Computed values

| compound | space group | case | experimental value | method | result |
|---|---|---|---|---|---|
| K₂Te₂Zn | Ibam, orthorhombic | - | - | PBE | mass density 3.60 g/cm³; energy above the convex hull of competing phases -45 meV atom⁻¹; E_coh 2.42 eV atom⁻¹ |
| potassium hexachlorotantalate(IV) (K₂TaCl₆) | I4/mmm, tetragonal | - | K2TaCl6 (phase not stated): density 3.017 g/cm³ | r²SCAN+rVV10 | mass density 3.32 g/cm³; energy above the convex hull of competing phases 7 meV atom⁻¹; E_coh 3.96 eV atom⁻¹ |
| PdPt₅ThU | P4/mmm, tetragonal | - | - | r²SCAN+rVV10 | mass density 17.85 g/cm³; energy above the convex hull of competing phases 17 meV atom⁻¹; E_coh 6.88 eV atom⁻¹; Fermi-level density of states 0.51 per eV per atom |
| Fe₅Si₄Ti | C2/m, monoclinic | - | - | r2SCAN | mass density 6.90 g/cm³; E_coh 5.05 eV atom⁻¹ |
| calcium hexafluorosilicate (CaSiF₆) | R3̄, rhombohedral | - | CaSiF6 (phase not stated): density 2.66 g/cm³ (291 K) | r2SCAN | mass density 2.78 g/cm³; energy above the convex hull of competing phases -68 meV atom⁻¹ |
| nickel selenite (NiSeO₃) | Pnma, orthorhombic | - | - | r2SCAN | mass density 5.66 g/cm³; E_coh 4.12 eV atom⁻¹ |
| CuGe₂La₂ | C2/m, monoclinic | - | - | r2SCAN | mass density 6.79 g/cm³; E_coh 4.68 eV atom⁻¹ |
| B₂IrRh | P6̄m2, hexagonal | - | - | r2SCAN | mass density 12.78 g/cm³; energy above the convex hull of competing phases 6 meV atom⁻¹; E_coh 6.58 eV atom⁻¹; Fermi-level density of states 0.13 per eV per atom |
| cubic zinc selenide | - | -1.5% (001) biaxial strain | unstrained ZnSe (F-43m): density 5.263 g/cm³ | PBEsol | mass density 5.417 g/cm³; avg. NN distance r_NN 2.432 Å; shortest Se–X distance (X in the first shell) 2.432 Å; longest Se–X distance (X = first-shell neighbor) 2.432 Å; perpendicular strain ε_⊥ along the (001) normal 1.795 % |
| Y3Os | Pnma | - | - | r2SCAN | mass density 7.06 g/cm³; energy above the convex hull of competing phases -20 meV atom⁻¹; E_coh 5.36 eV atom⁻¹; Fermi-level density of states 0.69 per eV per atom |
| CsGaSe₃ | P2₁/c, monoclinic | spin-paired calculation | - | r²SCAN+rVV10 | mass density 4.60 g/cm³; E_coh 3.32 eV atom⁻¹ |
| CsLiMoO4 | F-43m | - | - | r2SCAN | mass density 3.34 g/cm³; E_coh 5.07 eV atom⁻¹ |